Task: estimate the DFT-r2SCAN result for a dilute Ru dopant in 211 MAX phase AlCCr2 (remark: it replaces Cr; with a chemical potential of -0.06 eV for the replaced atom).
Answer: heat of solution with respect to the pure elemental solute 0.24 eV

Task: estimate the DFT-r2SCAN result for a dilute Mn dopant in CoGaZr in No. 189 (remark: it replaces Ga; with a chemical potential of -0.96 eV for the replaced atom).
Answer: heat of solution with respect to the pure elemental solute 0.27 eV

Task: estimate the DFT-r2SCAN result for a dilute Ca dopant in Ru2Y5 in No. 15 (remark: it replaces Y; with a chemical potential of -0.26 eV for the replaced atom).
Answer: heat of solution with respect to the pure elemental solute 0.30 eV

Task: estimate the DFT-r2SCAN result for a dilute Fe dopant in hexagonal Mn3Sn in No. 194 (remark: it replaces Mn; with a chemical potential of 0.0 eV for the replaced atom).
Answer: heat of solution with respect to the pure elemental solute 0.21 eV

Q: What does DFT-r2SCAN give for a dilute P dopant in GeMn2 in No. 194 (remark: it replaces Ge; with a chemical potential of -0.36 eV for the replaced atom)?
A: The heat of solution with respect to the pure elemental solute is -0.85 eV.

Q: What does DFT-r2SCAN give for a dilute Y dopant in ThCr2Si2-type As2BaRu2 in No. 139 (remark: it replaces Ba; with a chemical potential of -2.71 eV for the replaced atom)?
A: The heat of solution with respect to the pure elemental solute is -1.52 eV.

Q: What does DFT-r2SCAN give for a dilute Ni dopant in cubic CTa (remark: it replaces C; with a chemical potential of -0.36 eV for the replaced atom)?
A: The heat of solution with respect to the pure elemental solute is 1.90 eV.

Q: What does DFT-r2SCAN give for a dilute Ca dopant in fcc Au (remark: it replaces Au)?
A: The heat of solution with respect to the pure elemental solute is -2.09 eV, the dissolution energy at saturation is 0.63 eV, the solute relaxation volume is 6.9 Å³ per solute atom and the strongest impurity–vacancy binding energy (vacancy on a neighbouring site) is 0.09 eV.

Task: estimate the DFT-r2SCAN result for a dilute Sb dopant in NiPdSi2 in No. 11 (remark: it replaces Si; with a chemical potential of -0.09 eV for the replaced atom).
Answer: heat of solution with respect to the pure elemental solute 0.95 eV

Q: What does DFT-r2SCAN give for a dilute Si dopant in TaW7 in No. 123 (remark: it replaces W; with a chemical potential of 0.0 eV for the replaced atom)?
A: The heat of solution with respect to the pure elemental solute is 0.47 eV.

Task: estimate the DFT-r2SCAN result for a dilute Si dopant in Fe4Pt in No. 87 (remark: it replaces Fe; with a chemical potential of -0.06 eV for the replaced atom).
Answer: heat of solution with respect to the pure elemental solute -0.34 eV

Task: estimate the DFT-r2SCAN result for a dilute Cu dopant in FePd2 in No. 139 (remark: it replaces Fe; with a chemical potential of -0.19 eV for the replaced atom).
Answer: heat of solution with respect to the pure elemental solute -0.14 eV

Q: What does DFT-r2SCAN give for a dilute As dopant in Cd3Er in No. 63 (remark: it replaces Cd; with a chemical potential of -0.17 eV for the replaced atom)?
A: The heat of solution with respect to the pure elemental solute is -0.91 eV.

Q: What does DFT-r2SCAN give for a dilute Si solute in Cr3C in Pnma (remark: it replaces Cr; with a chemical potential of 0.0 eV for the replaced atom)?
A: The heat of solution with respect to the pure elemental solute is 0.19 eV.

Q: What does DFT-r2SCAN give for a dilute Au dopant in cubic CTi2 (remark: it replaces Ti; with a chemical potential of 0.0 eV for the replaced atom)?
A: The heat of solution with respect to the pure elemental solute is 2.61 eV.

Task: estimate the DFT-r2SCAN result for a dilute Y solute in NbP in I41md (remark: it replaces Nb; with a chemical potential of -2.11 eV for the replaced atom).
Answer: heat of solution with respect to the pure elemental solute -0.94 eV

Task: estimate the DFT-r2SCAN result for a dilute P dopant in Ir3Si in No. 140 (remark: it replaces Si; with a chemical potential of -1.7 eV for the replaced atom).
Answer: heat of solution with respect to the pure elemental solute -0.89 eV

Task: estimate the r²SCAN+rVV10 result for a dilute Sn solute in laitakarite (Bi4Se3) in R-3m (remark: it replaces Bi; with a chemical potential of 0.0 eV for the replaced atom).
Answer: heat of solution with respect to the pure elemental solute -0.11 eV

Q: What does DFT-r2SCAN give for a dilute Co solute in Ti5Al2C3 in R-3m (remark: it replaces Al; with a chemical potential of -0.78 eV for the replaced atom)?
A: The heat of solution with respect to the pure elemental solute is 1.10 eV.

Q: What does DFT-r2SCAN give for a dilute Al solute in TiS in P-6m2 (remark: it replaces Ti; with a chemical potential of -1.56 eV for the replaced atom)?
A: The heat of solution with respect to the pure elemental solute is 1.34 eV.